First-principles data

r2SCAN predicts that AlTa3N4 (Pm-3m) has a unit-cell volume of 82.64 Å³ and a number of formula units Z of 1.
r2SCAN+rVV10 predicts that FrAmSe4 (P4/nbm) has a unit-cell volume of 366.6 Å³ and a number of atoms in the cell of 12.
GFN1-xTB (tight binding) gives zinc-blende SiGe (F-43m) a unit-cell volume (8 atoms) of 185.1 Å³.
r2SCAN predicts that CdZn5S4Se2 (P3m1) has a unit-cell volume of 258.2 Å³ and a number of atoms in the cell of 12.
r2SCAN predicts that TiTa2Cr (P4/mmm) has a unit-cell volume of 64.43 Å³, a number of atoms in the cell of 4 and a volume per atom of 16.11 Å³.
PBEsol gives Sc3BPb (Pm-3m) a unit-cell volume of 99.30 Å³ and a number of atoms in the cell of 5.
r2SCAN predicts that Mn2PdPt3 (Pmc21) has a unit-cell volume of 178.7 Å³ and a number of atoms in the cell of 12.
r2SCAN+rVV10 gives AgCuCdSiTe4 (I-4) a unit-cell volume of 467.4 Å³ and a number of formula units Z of 2.
PBEsol gives Si2GeSn (P-6m2) a unit-cell volume of 191.2 Å³, a number of formula units Z of 2 and a volume per atom of 23.90 Å³.
r2SCAN predicts that SrPtAs2O5 (Cmc21) has a unit-cell volume of 572.8 Å³, a number of formula units Z of 4 and a volume per atom of 15.91 Å³.
MACE-MPA-0 (machine-learned potential) gives HgCd2S2Se (P3m1) a unit-cell volume of 167.2 Å³ and a number of atoms in the cell of 6.
r2SCAN gives PdSiGe2P2 (P1) a unit-cell volume of 218.1 Å³ and a number of formula units Z of 2.
AM05 predicts that 3C-metallic silver has a unit-cell volume (4 atoms) of 67.23 Å³.
r2SCAN predicts that In4Sn3Ta3S20 (Pm) has a unit-cell volume of 723.9 Å³ and a number of atoms in the cell of 30.
r2SCAN+rVV10 gives Li2PbCl6 (C2/m) a unit-cell volume (18 atoms) of 413.1 Å³.
r2SCAN+rVV10 predicts that KNa2PSe4 (P-421c) has a unit-cell volume (16 atoms) of 410.1 Å³ and a volume per atom of 25.63 Å³.
PET-MAD-S 1.6 (machine-learned potential) predicts that In3Se4 (Fd-3m) has a unit-cell volume (Z = 8) of 1552 Å³.
r2SCAN+rVV10 predicts that α-cristobalite germanium(IV) oxide (P41212) has a unit-cell volume of 167.9 Å³ and a number of formula units Z of 4.
r2SCAN gives Al2Cu (P-3m1) a unit-cell volume of 42.77 Å³ and a number of atoms in the cell of 3.
r2SCAN predicts that Sc3MgO (Pm-3m) has a unit-cell volume of 89.85 Å³ and a number of atoms in the cell of 5.
PBEsol predicts that ordered In0.5Ga0.5Sb0.75As0.25 (Pmm2) has a unit-cell volume (8 atoms) of 239.5 Å³.
MACE-MPA-0 (machine-learned potential) predicts that o-hafnium(IV) oxide (Pca21) has a unit-cell volume (Z = 4) of 134.9 Å³ and a volume per atom of 11.25 Å³.
GAM gives Cd5Li4 (I4/mmm) a unit-cell volume of 383.3 Å³ and a number of atoms in the cell of 18.
BLYP predicts that Li3Zr3PdPt2Ga3 (Imm2) has a unit-cell volume of 400.6 Å³ and a number of formula units Z of 2.
r2SCAN gives Al2Ti5N3 (R-3m) a unit-cell volume (hexagonal axes, 30 atoms) of 370.2 Å³.
PBEsol gives Co2PAs2Cl (P21) a unit-cell volume (Z = 2) of 172.4 Å³ and a volume per atom of 14.36 Å³.
r2SCAN+U+rVV10 gives Cs3HgMn2Br9 (R3m) a unit-cell volume (hexagonal axes) of 1475 Å³ and a number of formula units Z of 3.
r2SCAN+rVV10 gives trigonal zirconium(IV) molybdate (P-31c) a unit-cell volume (66 atoms) of 1010 Å³.
r2SCAN gives Sr2MgSb2 (Cmc21) a unit-cell volume (Z = 4) of 686.1 Å³.
r2SCAN0 gives potassium borofluoride (Cmcm) a unit-cell volume of 371.8 Å³ and a number of atoms in the cell of 24.
PBE predicts that YNi4B (P6/mmm) has a unit-cell volume (Z = 2) of 149.9 Å³.
PET-MAD-S 1.6 (machine-learned potential) predicts that Ti4Ru (R-3m) has a unit-cell volume (hexagonal axes) of 241.2 Å³ and a number of atoms in the cell of 15.